Calculated properties

r2SCAN meta-GGA run on MnPd8Ge2 (manganese palladium germanide) (Cm, No. 8) finished: convex hull distance ΔE_hull = 58 meV atom⁻¹, E_coh = 4.37 eV/atom, total density of states (TDOS) at E_F = 0.41 per eV per atom, bare electronic specific heat coefficient γ = 10.6 mJ/(mol K²), crystallographic density D_x = 10.4 g cm⁻³
r2SCAN meta-GGA run on La4MgGe2 (Cc) finished: convex hull distance ΔE_hull = 112 meV atom⁻¹, E_coh = 4.17 eV/atom, total density of states (TDOS) at E_F = 0.76 per eV per atom, bare electronic specific heat coefficient γ = 12.60 mJ/(mol K²), crystallographic density D_x = 5.68 g cm⁻³
r2SCAN meta-GGA run on Ag-Zn-In compound AgZnIn (P4/nmm, No. 129) finished: convex hull distance ΔE_hull = 60 meV atom⁻¹, E_coh = 2.24 eV/atom, total density of states (TDOS) at E_F = 0.23 per eV per atom, bare electronic specific heat coefficient γ = 1.65 mJ/(mol K²), crystallographic density D_x = 8.32 g cm⁻³
r2SCAN meta-GGA run on Y2Cr2C3 (C2/m) finished: convex hull distance ΔE_hull = 29 meV atom⁻¹, E_coh = 5.75 eV/atom, total density of states (TDOS) at E_F = 0.38 per eV per atom, bare electronic specific heat coefficient γ = 6.23 mJ/(mol K²), crystallographic density D_x = 5.51 g cm⁻³
r2SCAN meta-GGA run on Co-Ga compound Co3Ga4 (C2/m, No. 12) finished: convex hull distance ΔE_hull = 34 meV atom⁻¹, E_coh = 3.81 eV/atom, total density of states (TDOS) at E_F = 0.24 per eV per atom, bare electronic specific heat coefficient γ = 3.85 mJ/(mol K²), crystallographic density D_x = 8.22 g cm⁻³
r2SCAN meta-GGA run on Sc12Co5Sb (Immm) finished: convex hull distance ΔE_hull = 0.0 meV atom⁻¹, E_coh = 4.46 eV/atom, total density of states (TDOS) at E_F = 0.56 per eV per atom, bare electronic specific heat coefficient γ = 23.8 mJ/(mol K²), crystallographic density D_x = 4.53 g cm⁻³, spin-orbit-corrected formation energy per atom = -0.318 eV/atom
r2SCAN meta-GGA run on Sc-Hf-Ir compound Sc2Hf2Ir3 (R-3m, No. 166) finished: convex hull distance ΔE_hull = 0.0 meV atom⁻¹, E_coh = 7.05 eV/atom, total density of states (TDOS) at E_F = 0.31 per eV per atom, bare electronic specific heat coefficient γ = 5.11 mJ/(mol K²), crystallographic density D_x = 12.78 g cm⁻³, spin-orbit-corrected formation energy per atom = -1.030 eV/atom
r2SCAN meta-GGA run on Y-Ti-Ga compound YTi2Ga2 (I4/mmm, No. 139) finished: convex hull distance ΔE_hull = 63 meV atom⁻¹, E_coh = 4.35 eV/atom, total density of states (TDOS) at E_F = 0.76 per eV per atom, bare electronic specific heat coefficient γ = 9.00 mJ/(mol K²), crystallographic density D_x = 5.47 g cm⁻³
r2SCAN meta-GGA run on CaPd8 (I4/mmm) finished: convex hull distance ΔE_hull = 36 meV atom⁻¹, E_coh = 4.09 eV/atom, total density of states (TDOS) at E_F = 1.25 per eV per atom, bare electronic specific heat coefficient γ = 26.64 mJ/(mol K²), crystallographic density D_x = 10.4 g cm⁻³
r2SCAN meta-GGA run on Zr3P (zirconium phosphide) (P4_2/n, No. 86) finished: convex hull distance ΔE_hull = 0.0 meV atom⁻¹, E_coh = 6.06 eV/atom, total density of states (TDOS) at E_F = 0.72 per eV per atom, bare electronic specific heat coefficient γ = 6.76 mJ/(mol K²), crystallographic density D_x = 6.41 g cm⁻³
r2SCAN meta-GGA run on Y-Fe-Au compound Y5Fe2Au (I4/mcm, No. 140) finished: convex hull distance ΔE_hull = 85 meV atom⁻¹, E_coh = 4.36 eV/atom, total density of states (TDOS) at E_F = 0.76 per eV per atom, bare electronic specific heat coefficient γ = 14.32 mJ/(mol K²), crystallographic density D_x = 6.32 g cm⁻³, spin-orbit-corrected formation energy per atom = -0.200 eV/atom
r2SCAN meta-GGA run on Sr2RhPtZn (Imm2) finished: convex hull distance ΔE_hull = 0.0 meV atom⁻¹, E_coh = 3.86 eV/atom, total density of states (TDOS) at E_F = 0.35 per eV per atom, bare electronic specific heat coefficient γ = 4.15 mJ/(mol K²), crystallographic density D_x = 7.80 g cm⁻³, spin-orbit-corrected formation energy per atom = -0.607 eV/atom